First-principles data

Crystal	Method	Remark	Thickness increase [Å]	Relative energy per cation (crystalline oxide = 0) [eV]
a-SiO₂/predominantly crystalline HfO₂ with an oxide dipole layer of Rb	r2SCAN meta-GGA	a learned potential made the glass	2.868	-1.716